DFT results

Task: estimate the r2SCAN meta-GGA result for Ba₂Au₅In₃ (Ibam).
Answer: unit-cell volume (Z = 4) 1034 Å³ and volume per atom 25.84 Å³

Task: estimate the rev-vdW-DF2 result for Sn₂SSe (P2₁/m).
Answer: unit-cell volume 207.5 Å³, number of formula units Z 2 and volume per atom 25.94 Å³

Task: estimate the SevenNet-l3i5 (machine-learned potential) result for Zn₃Ga₂O₆ (R3m).
Answer: volume of the conventional unit cell (hexagonal axes) 381.7 Å³, number of formula units Z 3 and volume per atom 11.57 Å³

Task: estimate the r2SCAN+rVV10 result for KSbCl4 (C2/c).
Answer: cell volume (24 atoms) 704.6 Å³

Task: estimate the r2SCAN meta-GGA result for Ca2MgAl2Se6 (P1).
Answer: unit cell volume 328.3 Å³, number of formula units Z 1 and volume per atom 29.85 Å³

Task: estimate the r2SCAN meta-GGA result for Sr₂Mn₂CuP₂N (Immm).
Answer: volume of the conventional unit cell (Z = 2) 297.1 Å³

Q: What does GGA-PBEsol give for Nb₂GaB (Cm)?
A: The cell volume V (Z = 2) is 118.7 Å³.

Q: What does r2SCAN+U+rVV10 give for Mn5Cl8 (R-3m)?
A: The cell volume V (hexagonal axes) is 884.9 Å³ and the number of formula units Z is 3.

Task: estimate the GGA-PBEsol result for Gd₄MgMnCr₂O₁₂ (P1̄).
Answer: cell volume 217.4 Å³, number of formula units Z 1 and volume per atom 10.87 Å³

Q: What does PET-OMat-S (machine-learned potential) give for MnO (F-43m)?
A: The unit cell volume (Z = 4) is 114.1 Å³.

Q: What does GGA-PBEsol give for PbCu₂O₃ (Cmmm)?
A: The conventional cell volume is 161.8 Å³ and the number of formula units Z is 2.

Task: estimate the r2SCAN+rVV10 result for RbCoGe₂O₆ (P3̄1m).
Answer: unit-cell volume (Z = 1) 139.6 Å³ and volume per atom 13.96 Å³

Q: What does MACE-MPA-0+D3(BJ) (machine-learned potential) give for orthorhombic CsPbBr3 (Pnma)?
A: The unit cell volume is 757.0 Å³ and the number of formula units Z is 4.

Task: estimate the r2SCAN meta-GGA result for Ca3MgAg4 (P4/mmm).
Answer: unit cell volume 186.8 Å³ and number of formula units Z 1

Task: estimate the r2SCAN meta-GGA result for Mg2AuIn (P4/mmm).
Answer: volume of the unit cell 78.41 Å³, number of formula units Z 1 and volume per atom 19.60 Å³

Q: What does GGA-PBEsol give for In₂PtAg (P4/mmm)?
A: The volume of the conventional unit cell is 73.05 Å³ and the number of atoms in the cell is 4.

Task: estimate the PBE+D3(BJ) result for FeSbS₄ (P6̄m2).
Answer: unit cell volume (Z = 1) 113.2 Å³

Task: estimate the r2SCAN+rVV10 result for Na₂LaO₆I (R3̄).
Answer: volume of the unit cell (hexagonal axes, 30 atoms) 410.5 Å³

Task: estimate the PET-OMat-S (machine-learned potential) result for InGa₃N₂As₂ (Fmm2).
Answer: unit cell volume 584.8 Å³ and number of formula units Z 4

Task: estimate the r2SCAN meta-GGA result for Ba2CrRuO6 (R-3m).
Answer: unit-cell volume (hexagonal axes) 793.8 Å³ and number of formula units Z 6

Q: What does PET-OMAD-S (machine-learned potential) give for HfWS₅ (I4mm)?
A: The conventional cell volume (14 atoms) is 474.3 Å³ and the volume per atom is 33.88 Å³.

Q: What does GGA-PBEsol give for Zn₂SnGeO₆ (C2/m)?
A: The unit cell volume is 229.3 Å³ and the number of formula units Z is 2.

Task: estimate the SevenNet-l3i5 (machine-learned potential) result for In₂PdSn (P3m1).
Answer: unit-cell volume 96.53 Å³, number of atoms in the cell 4 and volume per atom 24.13 Å³

Q: What does r2SCAN+rVV10 give for Ba₃TiS₅ (I4/mcm)?
A: The unit-cell volume (36 atoms) is 983.5 Å³.

Task: estimate the PET-OMat-S (machine-learned potential) result for ordered Hf₀.₈Ti₀.₂B (Immm).
Answer: unit-cell volume 272.8 Å³, number of atoms in the cell 20 and volume per atom 13.64 Å³

Task: estimate the GGA-PBE result for CsLaS2 (R-3m).
Answer: unit cell volume (hexagonal axes, Z = 3) 396.8 Å³ and volume per atom 33.07 Å³

Task: estimate the r2SCAN meta-GGA result for ScTiCoZn (F4̄3m).
Answer: cell volume V (16 atoms) 252.3 Å³

Task: estimate the PET-OMAD-S (machine-learned potential) result for Cu₃Ir (Pm3̄m).
Answer: cell volume V 48.29 Å³, number of formula units Z 1 and volume per atom 12.07 Å³

Task: estimate the PET-MAD-S 1.6 (machine-learned potential) result for La2Rh2PdGa3 (Amm2).
Answer: unit cell volume (Z = 2) 327.6 Å³

Q: What does r2SCAN meta-GGA give for Ti₄NiSb₂ (I4/mcm)?
A: The cell volume (28 atoms) is 518.3 Å³.

Q: What does GGA-PBEsol give for Cs₂Zn₂STe₂ (C2/m)?
A: The unit cell volume (Z = 2) is 459.4 Å³.

Q: What does DFT-LDA give for YInSTe (R3m)?
A: The unit cell volume (hexagonal axes) is 331.1 Å³ and the number of atoms in the cell is 12.